First-principles data

crystal & space group & case & functional & remark & result \\
\hline
alpha-Ta5Si3 & I4/mcm & at 600 K & r2SCAN & - & force from third-order IFCs as % of that from second-order IFCs at classical thermal displacements 15; four-phonon share of heat-carrying phonon scattering in per cent 17; percentage contribution of tunneling to thermal conductivity 1 \\
Co2PdTe4 & Fd-3m & - & r2SCAN & - & EFG asymmetry parameter η at the Te site 0.00 \\
monoclinic YAsO$_3$ & C2/c, monoclinic & - & r²SCAN+rVV10 & - & formation energy per atom -2.70 eV/atom \\
monoclinic Mn$_3$Cu$_2$O$_8$ & C2/m, monoclinic & - & r²SCAN+U & - & effective mass m$_n$* for electrons 5° away from the a axis 1.1 mₑ; effective mass of electrons along the crystallographic b axis 2.6 mₑ; effective mass of electrons at an angle of 5° to the normal of the ab plane 7.0 mₑ \\
hexagonal AuTmGe & P6$_3$mc, hexagonal & mobile electrons & r²SCAN with spin–orbit coupling & The undoped crystal's own electrons and holes change the coefficient by 10 μV/K or more up to 10²¹ per cm³ at 300 K, up to 10²¹ at 600 K and up to 10²¹ at 900 K, and the second set's often at heavier doping and lower temperature too. Those values hang on the overlap, and on giving electrons and holes the same relaxation time. r2SCAN can close a real gap & (PF/τ)_max (300 K) 25 ×10¹⁰ W/(m K² s); (PF/τ)_max (600 K) 47 ×10¹⁰ W/(m K² s); (PF/τ)_max (900 K) 50 ×10¹⁰ W/(m K² s) \\
Y5Rh15B4 & P4/mmm & - & r2SCAN & - & product of resistivity and electron mean free path along the least favourable axis 33.4 ×10⁻¹⁶ Ω m²; current spin polarization -13 % \\
tetragonal PtMnZr$_2$ & P4/mmm, tetragonal & - & r2SCAN & - & mean net atomic charge of Zr from Bader analysis 1.29 e; mean net atomic charge of Mn from Bader analysis -0.80 e; mean net atomic charge of Pt from Bader analysis -1.78 e \\
monoclinic In$_2$Sr$_8$Ba & C2/m, monoclinic & - & r2SCAN & - & slope of ln(magnetic moment) vs. ln(volume) 0.51; bulk modulus of elasticity 13.8 GPa \\
orthorhombic CrZnMg$_{14}$O$_{16}$ & Pmmm, orthorhombic & - & r²SCAN+U & - & Zn-site V$_{zz}$ -4.13 ×10²¹ V/m²; EFG asymmetry parameter η at the Zn site 0.60; magnitude of C$_Q$(Zn) 12.2 MHz; position of the highest-frequency peak in the zinc NQR spectrum 3.44 MHz; Cr-site V$_{zz}$ -8.73 ×10²¹ V/m²; EFG asymmetry parameter η at the Cr site 0.86 \\
orthorhombic Cu$_2$GeTe$_3$ & Imm2, orthorhombic & - & PBEsol with spin–orbit coupling & - & plasma frequency ω$_p$ 1.5 eV; rms Fermi velocity 0.39 ×10⁶ m/s; total density of states at E$_F$ (spin up + spin down) 0.15 per eV per atom; electron–phonon coupling constant λ 0.15; electron–phonon transport coupling constant λ$_{tr}$ 0.15; energy below which phonons contribute 50% of the transport coupling constant λ$_{tr}$ 7.2 meV \\
Zr2NbRu5Si2 & P4/mbm & - & r2SCAN & - & ħω_p (intraband, unscreened) 2.67 eV; minimum Drude plasma frequency over polarization directions 0.76 eV; position of the lowest plasmon resonance 21.04 eV; absorptance averaged over the solar spectrum in the opaque limit 46 %; T$_{lum}$ (film thickness 10 nm) 14 %; energy width ΔE of the hyperbolic window 0.18 eV \\
tetragonal AlIn$_3$Pd$_4$ & P4/mmm, tetragonal & - & r2SCAN & - & formation energy per atom -0.64 eV/atom \\
triclinic Au$_2$SnBr$_8$ & P-1, triclinic & - & HSE06+D3(BJ) & - & computed energy gap 0.47 eV \\
monoclinic ZnMgNa$_2$F$_6$ & P2$_1$/c, monoclinic & - & r2SCAN & - & energy separation between the two highest valence bands 0.00 eV \\
amorphous Sb27Ge5Te56S12 & - & - & r²SCAN+rVV10 & a learned potential made the glass & specific heat capacity in the harmonic approximation at 500 K 0.220 J/g·K; specific heat capacity in the harmonic approximation at 600 K 0.221 J/g·K \\
Sc4RhAgAu2 & R-3m & - & r2SCAN & - & plasma frequency 4.92 eV; RMS Fermi velocity 4.99 ×10⁵ m/s; bulk resistivity × electron mean free path 10.9 ×10⁻¹⁶ Ω m²; ω$_p$,min 4.57 eV; maximum plasma frequency 5.08 eV; ρ × λ (best axis) 10.2 ×10⁻¹⁶ Ω m² \\